Computed values

Q: What does r²SCAN + spin-orbit coupling give for orthorhombic Ca5Al2Sb6 (Pbam) (remark: The undoped crystal's own electrons and holes change the coefficient by 10 μV/K or more up to 10¹⁹ per cm³ at 600 K and up to 10²⁰ at 900 K, and the second set's often at heavier doping and lower temperature too. Those values hang on the gap, and on giving electrons and holes the same relaxation time. r2SCAN usually makes a gap too narrow. HSE06 gives these bands a gap of 0.55 eV)?
A: The σcc/τ at zero doping and T = 300 K is 0.011 ×10¹⁸ per Ω m s, the σcc/τ at zero doping and T = 600 K is 0.69 ×10¹⁸ per Ω m s and the σcc/τ at zero doping and T = 900 K is 3.2 ×10¹⁸ per Ω m s.

Q: What does r²SCAN + spin-orbit coupling give for orthorhombic KAuO2 (Pmmm)?
A: The ratio of a-axis electrical conductivity to relaxation time at 900 K without doping is 0.0012 ×10¹⁸ per Ω m s, the b-axis electrical conductivity per relaxation time σ/τ of the undoped material at 900 K is 0.00021 ×10¹⁸ per Ω m s and the σcc/τ at zero doping and T = 900 K is 0.00059 ×10¹⁸ per Ω m s.

Task: estimate the r²SCAN + spin-orbit coupling result for orthorhombic PdGeS (Pca2_1) (remark: The undoped crystal's own electrons and holes change the coefficient by 10 μV/K or more up to 10¹⁸ per cm³ at 300 K, up to 10¹⁹ at 600 K and up to 10²⁰ at 900 K, and the second set's often at heavier doping and lower temperature too. Those values, of which some even have their sign reversed, hang on the gap, and on giving electrons and holes the same relaxation time. r2SCAN usually makes a gap too narrow. HSE06 gives these bands a gap of 0.46 eV).
Answer: σcc/τ at zero doping and T = 300 K 0.019 ×10¹⁸ per Ω m s, σcc/τ at zero doping and T = 600 K 0.69 ×10¹⁸ per Ω m s and σcc/τ at zero doping and T = 900 K 2.9 ×10¹⁸ per Ω m s

Q: What does r²SCAN + spin-orbit coupling give for kesterite Cu2ZnSiSe4 (remark: The undoped crystal's own electrons and holes change the coefficient by 10 μV/K or more up to 10¹⁸ per cm³ at 900 K, and the second set's often at heavier doping and lower temperature too. Those values hang on the gap, and on giving electrons and holes the same relaxation time. r2SCAN usually makes a gap too narrow. HSE06 gives these bands a gap of 1.87 eV)?
A: The σ/τ (undoped, 600 K) is 0.00012 ×10¹⁸ per Ω m s and the σ/τ (undoped, 900 K) is 0.0086 ×10¹⁸ per Ω m s.

Q: What does r²SCAN + spin-orbit coupling give for tetragonal LiBeAs (P4/nmm)?
A: The ratio of a-axis electrical conductivity to relaxation time at 900 K without doping is 0.0031 ×10¹⁸ per Ω m s and the σcc/τ at zero doping and T = 900 K is 0.00065 ×10¹⁸ per Ω m s.

Task: estimate the r²SCAN + spin-orbit coupling result for monoclinic ScTaS4 (P2/m) (remark: The undoped crystal's own electrons and holes change the coefficient by 10 μV/K or more up to 10¹⁸ per cm³ at 300 K, up to 10¹⁹ at 600 K and up to 10²⁰ at 900 K, and the second set's often at heavier doping and lower temperature too. Those values, of which some even have their sign reversed, hang on the gap, and on giving electrons and holes the same relaxation time. r2SCAN usually makes a gap too narrow. HSE06 gives these bands a gap of 0.70 eV).
Answer: σ/τ (undoped, 300 K) 0.011 ×10¹⁸ per Ω m s, σ/τ (undoped, 600 K) 0.64 ×10¹⁸ per Ω m s and σ/τ (undoped, 900 K) 3.1 ×10¹⁸ per Ω m s

Q: What does HSE06 + spin-orbit coupling give for monoclinic Hg3TeSe2 (Cc)?
A: The σ/τ (undoped, 300 K) is 0.58 ×10¹⁸ per Ω m s, the σ/τ (undoped, 600 K) is 1.6 ×10¹⁸ per Ω m s and the σ/τ (undoped, 900 K) is 2.9 ×10¹⁸ per Ω m s.

Task: estimate the r²SCAN + spin-orbit coupling result for orthorhombic ZrRhP (Pnma) (remark: The undoped crystal's own electrons and holes change the coefficient by 10 μV/K or more up to 10²¹ per cm³ at 300 K, up to 10²¹ at 600 K and up to 10²¹ at 900 K, and the second set's often at heavier doping and lower temperature too. Those values, of which some even have their sign reversed, hang on the overlap, and on giving electrons and holes the same relaxation time. r2SCAN can close a real gap. HSE06 gives these bands no gap).
Answer: ratio of a-axis electrical conductivity to relaxation time at 300 K without doping 18 ×10¹⁸ per Ω m s, ratio of a-axis electrical conductivity to relaxation time at 600 K without doping 25 ×10¹⁸ per Ω m s, ratio of a-axis electrical conductivity to relaxation time at 900 K without doping 32 ×10¹⁸ per Ω m s, b-axis electrical conductivity per relaxation time σ/τ of the undoped material at 300 K 17 ×10¹⁸ per Ω m s, b-axis electrical conductivity per relaxation time σ/τ of the undoped material at 600 K 25 ×10¹⁸ per Ω m s and b-axis electrical conductivity per relaxation time σ/τ of the undoped material at 900 K 36 ×10¹⁸ per Ω m s